[rev-vdW-DF2] CdBe2Br6 (Pmm2): conventional cell volume (9 atoms) = 241.3 Å³
[PET-OMat-S (machine-learned potential)] Au₄VO₄ (I4̄2m): conventional cell volume = 284.6 Å³, number of atoms in the cell = 18, volume per atom = 15.81 Å³
[DFT-r2SCAN] GaAlN₂ (P3m1): conventional cell volume = 43.58 Å³, number of formula units Z = 1
[r²SCAN+SOC] AgSn₂ (I4/mcm): conventional cell volume (12 atoms) = 284.2 Å³, volume per atom = 23.68 Å³
[DFT-r2SCAN] Ba₂ScVO₆ (Fm3̄m): conventional cell volume = 520.8 Å³, number of formula units Z = 4
[DFT-PBEsol] Ti3Ru4Al (Pmmm): conventional cell volume = 111.1 Å³, number of atoms in the cell = 8
[DFT-r2SCAN] Mn₂CrTiS₆ (C2): conventional cell volume (Z = 2) = 368.4 Å³
[DFT-r2SCAN] ScMoNi₆ (Pmm2): conventional cell volume = 95.68 Å³, number of formula units Z = 1
[DFT-PBEsol] InAlAsSb (Pm): conventional cell volume = 227.1 Å³, number of atoms in the cell = 8
[DFT-r2SCAN] MgIr5B4 (Cmmm): conventional cell volume (Z = 2) = 250.6 Å³
[DFT-PBEsol] Ni₇PtAl₄ (Pm): conventional cell volume (12 atoms) = 139.8 Å³
[DFT-r2SCAN] BeK2F4 (I-42m): conventional cell volume = 240.8 Å³, number of formula units Z = 2
[MS2] Yb (Fm3̄m): conventional cell volume = 129.2 Å³, number of atoms in the cell = 4
[DFT-PBEsol] TaSb₂ (I4/mcm): conventional cell volume (12 atoms) = 258.5 Å³
[SevenNet-0 (machine-learned potential)] Sc₄S₅Se (C2/m): conventional cell volume = 451.2 Å³, number of formula units Z = 2, volume per atom = 22.56 Å³
[DFT-PBEsol] VWGe₄ (Pmc2₁): conventional cell volume (Z = 2) = 182.5 Å³
[DFT-HSE06] VSe (P-6m2): conventional cell volume (2 atoms) = 29.67 Å³
[SCAN+rVV10] Sn2SeS3 (R-3m): conventional cell volume (hexagonal axes) = 869.1 Å³, number of formula units Z = 6
[DFT-r2SCAN] Cs₂O₂ (Immm): conventional cell volume (8 atoms) = 210.4 Å³
[optB86b-vdW] L12 YPd₃ (Pm3̄m): conventional cell volume = 68.36 Å³, number of formula units Z = 1
[WC] Pt₃InSb (P6̄m2): conventional cell volume (5 atoms) = 95.09 Å³
[r²SCANh] MgCd2WO6 (C2): conventional cell volume (20 atoms) = 257.2 Å³
[DFT-r2SCAN] AgCdSb (F-43m): conventional cell volume = 289.7 Å³, number of atoms in the cell = 12, volume per atom = 24.14 Å³
[optB88-vdW] NaLiTaNbO₆ (C2): conventional cell volume = 261.9 Å³, number of formula units Z = 2
[rVV10] NiSbTe (P3m1): conventional cell volume = 71.27 Å³, number of atoms in the cell = 3, volume per atom = 23.76 Å³
[RPBE] CoPtSn₄ (P4/mmm): conventional cell volume (6 atoms) = 133.1 Å³
[DFT-r2SCAN] Sn₃GeSi₂ (Cm): conventional cell volume (12 atoms) = 330.0 Å³, volume per atom = 27.50 Å³
[DFT-PBE] Ba₂F₂ICl (P4mm): conventional cell volume (Z = 1) = 163.5 Å³
[r²SCAN+rVV10] ReCl₅ (C2/c): conventional cell volume (24 atoms) = 573.1 Å³, volume per atom = 23.88 Å³
[DFT-r2SCAN] half-Heusler GdPdBi: conventional cell volume = 304.7 Å³, number of formula units Z = 4
[DFT-PBE] RbSbSiS₄ (P2₁): conventional cell volume = 406.1 Å³, number of atoms in the cell = 14, volume per atom = 29.01 Å³
[WC] AgCuGa₂O₄ (P6̄m2): conventional cell volume (8 atoms) = 92.59 Å³